Simulation summary

Compound & Space group & Method & Result \\
\hline
Zr3Cu5 & P4/mmm & r²SCAN & unit cell volume (8 atoms) 126.2 Å³ \\
Al4Pt5Pd4 & I4/m & r²SCAN & volume of the unit cell 379.6 Å³; number of formula units Z 2 \\
Ag2FeSnS4 & I-42m & PBE & unit-cell volume 370.6 Å³; number of formula units Z 2 \\
Os3Ti2Sc & P4/mmm & r²SCAN & unit cell volume (Z = 1) 91.20 Å³ \\
Co & Fm-3m & PBE & unit-cell volume 43.58 Å³; number of atoms in the cell 4; volume per atom 10.90 Å³ \\
Sc2ZnAl2 & P4/mbm & PBEsol & volume of the conventional unit cell (10 atoms) 186.6 Å³; volume per atom 18.66 Å³ \\
Pb5Se5O & C2/m & GFN1-xTB (tight binding) & cell volume 543.2 Å³; number of atoms in the cell 22; volume per atom 24.69 Å³ \\
Ga6SrNa & P4/mmm & r2SCAN+D3(BJ) & unit cell volume (Z = 1) 161.3 Å³ \\
AlFeF5 & Immm & LDA & unit cell volume (Z = 2) 157.4 Å³; volume per atom 11.24 Å³ \\
SiH4 & I-42m & r2SCAN+D3 & unit cell volume 132.3 Å³; number of formula units Z 2 \\
SnMgO2 & I4mm & MACE-MPA-0+D3(BJ) (machine-learned potential) & unit-cell volume 136.1 Å³; number of formula units Z 2; volume per atom 17.01 Å³ \\
Zn4SeS2Te & I-4 & PBEsol & unit cell volume (16 atoms) 351.1 Å³ \\